Simulation summary

DFT-PBEsol run on ZnPdZr4 in Cmmm finished: bulk modulus = 120 GPa
r2SCAN+U run on langasite-type TaFe3Sr3Si2O14 finished: magnetic moment = 0.2 μB per atom